DFT results

α-Cu₃V₂O₈ [P1̄] by r²SCAN+U → phonon mean free path at 50% cumulative lattice thermal conductivity at 300 K (BTE, r2SCAN+U) 6.7 nm, four-phonon scattering fraction for heat-carrying modes at 300 K from the Boltzmann transport equation with r2SCAN+U 22.7 %, r2SCAN+U isotope effect P = κ_pure/κ_nat − 1 on the lattice thermal conductivity at 300 K 0.34 %
Na₂Mn₃O₇ [P1̄] by r²SCAN+U → phonon mean free path at 50% cumulative lattice thermal conductivity at 300 K (BTE, r2SCAN+U) 49.8 nm, four-phonon scattering fraction for heat-carrying modes at 300 K from the Boltzmann transport equation with r2SCAN+U 7.4 %